- tetragonal Sc2PtGa8 (space group P4/mmm, No. 123): r²SCAN unscreened free-carrier plasma energy ħω_p 5.42 eV, minimum unscreened ħω_p over polarizations 3.81 eV, energy of the lowest plasmon mode 14.64 eV, −ε1/ε2 at 633 nm 0.16, fraction of incident sunlight absorbed by an opaque specimen 34 %, daylight transmittance of a 10 nm film 16 %